DFT results

With r2SCAN+rVV10, we obtain for C6H12Ga4O18P6 [P-1] a Ga 4s PDOS per atom integrated over occupied states of 0.5, a centre of gravity of the occupied Ga 4s states with respect to the top of the valence band of -7.49 eV, a Ga 4p PDOS per atom integrated over occupied states of 0.8, a centre of gravity of the occupied Ga 4p states with respect to the top of the valence band of -4.83 eV, a H 1s PDOS per atom integrated over occupied states of 0.7 and a centre of gravity of the occupied H 1s states with respect to the top of the valence band of -4.36 eV.
With DD-RSH-CAM, we obtain for a H interstitial in F6SnSr [Fm-3m] a (+/−) level relative to the valence band maximum of 10.03 eV and a (+/−) level's depth below the conduction band minimum of 3.60 eV.
Calculations on Au2GeLaZn [P4/nmm] with DFT-PBEsol yield a volume of 20.2 Å³/atom.
Calculations on Ti2CrPd [P4/mmm] with DFT-r2SCAN yield a minimum titanium–chromium bond distance d_min of 2.61 Å and a minimum titanium–palladium bond distance d_min of 2.74 Å.